Simulation summary

Q: What does CHGNet 0.3.0 (machine-learned potential) give for FeAlO4 (P21/c) (remark: not the ground state)?
A: The bulk modulus is 133 GPa.